crystal & space group & functional & remark & ΔE$_{mix}$ vs. Pmm2 PbCd$_{3}$Se$_{2}$Te$_{2}$ and Pmm2 PbCd$_{3}$Se$_{2}$S$_{2}$ [meV/atom] \\
\hline
PbCd$_{3}$Se$_{2}$TeS & No. 42 & DFT (PBEsol) & doubtful: the cell and its end members may not have kept one structure & -2.735 \\